Calculated properties

Q: What does DFT (r2SCAN) give for Rh2Ni3La (Cmmm, orthorhombic)?
A: The cell volume V (12 atoms) is 183.0 Å³.

Task: estimate the PET-OMat-S (machine-learned potential) result for Fe7CuC2 (P4/mmm, tetragonal).
Answer: conventional cell volume (10 atoms) 106.9 Å³ and volume per atom 10.69 Å³

Task: estimate the r2SCAN+rVV10 result for As2SeS (Pc, monoclinic).
Answer: volume of the unit cell 209.8 Å³ and number of formula units Z 2

Q: What does DFT (PBEsol) give for BiLiCl6 (R-3, rhombohedral)?
A: The cell volume (hexagonal axes) is 583.8 Å³, the number of atoms in the cell is 24 and the volume per atom is 24.32 Å³.

Task: estimate the r2SCAN+U result for CuNdO3 (Pnma, orthorhombic).
Answer: unit cell volume 245.6 Å³ and number of formula units Z 4

Q: What does SCAN+rVV10 give for TaNb2 (Cmcm)?
A: The cell volume V (12 atoms) is 211.8 Å³ and the volume per atom is 17.65 Å³.

Q: What does DFT (PBEsol) give for Au3RbTe2 (P-3m1, trigonal)?
A: The cell volume V is 191.6 Å³ and the number of atoms in the cell is 6.

Q: What does vdW-DF-cx give for černýite (copper cadmium tin sulfide)?
A: The unit cell volume is 342.3 Å³ and the number of formula units Z is 2.